Calculated properties

DFT-r2SCAN predicts that trigonal HfNi2P2 (P-3m1, No. 164) has a states at Fermi level with spin-orbit coupling of 0.51 per eV per atom and a cohesive energy with spin-orbit coupling of 5.32 eV/atom. DFT-r2SCAN gives cubic Co3Ni24Ge5 (Pm-3m, No. 221) a magnetic moment of 0.5 μB per atom. DFT-HSE06 predicts that hexagonal Ba2SrCl6 (P-62m, No. 189) (+3% shear, axes [1-100] and [0001]) has a computed smallest direct gap of 5.588 eV. DFT-r2SCAN predicts that orthorhombic EuAuIn2 (Cmcm, No. 63) has a bulk modulus of 61 GPa. r2SCAN+U gives Na2Ce2TiSiO6(CO3)2 (P-1) a field gradient Vzz (Ti) of -2.39 ×10²¹ V/m², a field gradient's asymmetry (Ti) of 0.28, a quadrupole coupling size (Ti) of 14.3 MHz, a highest NQR line (Ti) of 3.03 MHz, a field gradient Vzz (Si) of -1.79 ×10²¹ V/m² and a field gradient's asymmetry (Si) of 0.14. DFT-r2SCAN predicts that Cu10InSn (C2/m) (-0.8% biaxial strain in the (010) plane) has a density of states within about 0.4 eV of the Fermi level of 0.269 states/eV per atom, an energy relative to the unstrained cell of 1.110 meV/atom and a mean in-plane stress, positive in tension of -1.458 GPa. DFT-r2SCAN predicts that tetragonal MnNiCu2Al2 (P4/mmm, No. 123) has a volume of 13 Å³ per atom. DFT-PBEsol gives tetragonal Ti3In2Al (P4/mmm, No. 123) a bulk modulus of 113 GPa.